DFT results

At the r2SCAN level, Nb3RbSe3 in #11 (wavelength: 633, thickness: 10) shows a color coordinate a* of -7, a CIELAB b* of -2, a C* value in CIELAB colour space of 7, a solar-weighted absorptance of a planar surface of 64 %, a luminous transmittance in daylight (10 nm film) of 43 % and a hyperbolic window width ΔE of 0.31 eV.